DFT results

TiCr2N3 (Immm); PBE; formation energy -0.86 eV per atom